DFT results

[r²SCAN + spin-orbit coupling] ErZnAsO (P4/nmm, no. 129): undoped Seebeck coefficient (900 K) = 361 μV/K
[r²SCAN + spin-orbit coupling] YAgSe2 (P-421m, no. 113): undoped conductivity over relaxation time (a, 900 K) = 0.00071 ×10¹⁸ per Ω m s, undoped conductivity over relaxation time (c, 900 K) = 0.0010 ×10¹⁸ per Ω m s
[r²SCAN] LaMnRuAs2 (I-4m2, no. 119): band centre from the Fermi level (filled shells, Ru 4d) = -2.64 eV, electrons per atom (filled shells, As 4s) = 1.5, band centre from the Fermi level (filled shells, As 4s) = -11.90 eV, electrons per atom (filled shells, As 4p) = 3.6, band centre from the Fermi level (filled shells, As 4p) = -4.10 eV
[HSE] Ruddlesden-Popper strontium orthotitanate (I4/mmm, no. 139), N-for-O substitution (N_{O}), 4c site (0, 0.5, 0) (remark: further charges may be stable): transition level above valence band (+3/+2) = 1.11 eV, transition level below conduction band (+3/+2) = 2.41 eV, transition level above valence band (+2/+1) = 1.56 eV, transition level below conduction band (+2/+1) = 1.96 eV, transition level above valence band (+1/-1) = 1.60 eV, transition level below conduction band (+1/-1) = 1.92 eV
[r²SCAN] Cd2PbSSeTe (I4mm, no. 107): formation energy = -0.56 eV/atom
[r²SCAN] T′-praseodymium cuprate, T = 600 K: cubic forces at classical thermal displacements percent of harmonic = 23, four phonon percent of heat carrying phonons scattering = 13, tunnelling percent of conductivity = 12
[LAK] 1T-platinum diselenide (P-3m1, no. 164): density of states within about 0.2 eV of the Fermi level = 0.096 states/eV per atom
[r²SCAN + spin-orbit coupling] Cs2MnI2Br4 (I4/mmm, no. 139): spin magnetisation = 0.11 T
[r²SCAN] YbZn2P2 (P-3m1) (remark: without scattering by electrons): lattice thermal conductivity along a at 300 K by the Boltzmann equation in r2SCAN = 6.83 W/(m K), lattice thermal conductivity along b at 300 K by the Boltzmann equation in r2SCAN = 6.83 W/(m K), lattice thermal conductivity along c at 300 K by the Boltzmann equation in r2SCAN = 5.20 W/(m K), mean lattice thermal conductivity with one isotope of each element at 300 K by the Boltzmann equation in r2SCAN = 6.51 W/(m K), lattice thermal conductivity in its best direction at 300 K by the Boltzmann equation in r2SCAN = 6.83 W/(m K)
[r²SCAN+U] Rb2MgPu3O12 (P-1, no. 2): magnetisation = 0.076 T
[HSE] C6H10MnN8O (P-1, no. 2): computed band gap = 2.39 eV
[DFT-LDA] BaTaNO2 (P4mm, no. 99): formation energy = -2.90 eV/atom
[r²SCAN] Mn3Co (I4/mmm, no. 139): wavelength (dip in reflectance) = 660 nm, reflectance (dip in reflectance) = 51 %
[r²SCAN+rVV10] InAlSe2S (P3m1, no. 156): net magnetic moment = 0.00 μB/atom
[PET-OMat-S (machine-learned potential)] Cr7Al2 (P-3m1, no. 164): bulk modulus = 101 GPa
[r²SCAN] Y3Pd4In4 (Immm): width of hyperbolic range = 0.00 eV, mean interband ε2 from 800 to 2500 nm = 39
[r²SCAN+rVV10] C8H12CoN2O4S (Pmc21): formation energy = -0.41 eV/atom
[r²SCAN] Zr2Mn (P-3m1, no. 164): unscreened plasma energy of free electrons = 2.27 eV, least unscreened plasma energy over polarisations = 1.93 eV, lowest plasmon = 16.32 eV, plasmonic quality −ε1/ε2 at 633 nm = 0.10, sunlight absorbed by an opaque piece = 38 %, daylight through a 10 nm film = 21 %
[r²SCAN+U] Sr2La3CuFe4O15 (R-3m, no. 166): formation energy = -2.49 eV/atom
[r²SCAN] CuAuZn2 (I4/mmm, no. 139): mean Bader basin volume (Cu) = 12.5 Å³, mean Bader basin volume (Au) = 20.0 Å³, mean Bader basin volume (Zn) = 11.9 Å³
[r²SCAN] ScRh2Zn (P4/mmm, no. 123): wavelength (dip in reflectance) = 610 nm, reflectance (dip in reflectance) = 47 %
[GGA-PBEsol] Ca2GeAs2 (Cmc21): formation energy = -0.82 eV/atom
[r²SCAN] La2CrO6 (C2/c): isochoric specific heat at 298 K = 0.410 J/(g K)
[r²SCAN with HSE06 band edges] iron diarsenide (Pnnm, no. 58), Sn-for-As substitution (Sn_{As}), in the growth limit that most favours this defect: formation energy with Fermi level at valence band top (charge -1) = 2.00 eV
[r²SCAN with HSE06 band edges] Mg2Zn3SeS4 (I-4m2, no. 119), Mg-on-Zn antisite defect (Mg_{Zn}), Wyckoff site 4e at 0, 0, 0.41, growth conditions giving the lowest defect formation energy: formation energy with Fermi level in mid gap = 0.02 eV
[r²SCAN] MnRh5Ga4 (P4/mmm, no. 123): mean Bader charge (Mn) = 0.83 e, mean Bader charge (Rh) = -0.70 e, mean Bader charge (Ga) = 0.67 e
[HSE] Ti3S2Te4 (P3m1, no. 156), at p = 4 GPa (remark: doubtful: the average over energy may be far from the value at the Fermi level itself, and can even change the other way): density of states within about 0.2 eV of the Fermi level = 0.274 states/eV per atom
[r²SCAN+rVV10] a-Pb-Te-O (cation ratio Pb:Te = 48:52) (remark: a learned potential made the glass; this method failed its lab check; its conductivities tend to be low): Allen-Feldman thermal conductivity at 300 K = 0.349 W/(m K), thermal diffusivity at 300 K = 0.191 mm²/s
[r²SCANh] B3As2Sb (Imm2, no. 44), +2.4% isotropic strain within the (010) plane: computed band gap = 1.57 eV
[optB88-vdW] Mg2Cd3Zn3O8 (Pm), neutral O vacancy (site 2 of 8), 32-atom cell, from the pure elements (remark: doubtful: it includes the strain energy of another functional's geometry): formation energy = 3.52 eV
[r²SCAN+U] nickel chromate (Cmcm, no. 63): bulk modulus = 85 GPa
[r²SCAN+U] Cs3Fe2F9 (P63/mmc, no. 194): elastic constant (C11) = 45.2 GPa, elastic constant (C12) = 22.3 GPa, elastic constant (C13) = 14.2 GPa, elastic constant (C33) = 34.3 GPa, elastic constant (C44) = 12.2 GPa